r²SCAN with HSE06 band edges predicts that F(Se) in Ga₃Cu₃SiSe₈ (P4̄) (4h site at (0.25, 0.25, 0.39)) has a (+/0) CTL above the VBM of 1.25 eV, a (+/0) CTL below the CBM of 0.74 eV, a (0/−) CTL above the VBM of 1.69 eV and a (0/−) CTL below the CBM of 0.29 eV.